At the PET-OMat-S (machine-learned potential) level, hexagonal HfTiCu4Al2 (P-6m2, No. 187) shows a shear modulus (Hill average) of 69.82 GPa, a Young's modulus (Hill average) of 177.6 GPa, an elastic constant C11 of 224.9 GPa, an elastic constant C12 of 97.26 GPa, an elastic constant C13 of 68.91 GPa and an elastic constant C33 of 247.4 GPa.
At the PBEsol level, orthorhombic PbSn3Te4 (Cmmm, No. 65) shows a shear modulus (Hill average) of 29.11 GPa, a Young's modulus (Hill average) of 72.22 GPa, a Poisson's ratio (Hill average) of 0.241, a longitudinal speed of sound in a polycrystal of 3.480 km/s, a transverse speed of sound in a polycrystal of 2.034 km/s and an elastic Debye temperature of 212.2 K.